NbScSr₂O₆ (space group Fm-3m) | DFT-r2SCAN | net moment 0.00 μB/formula unit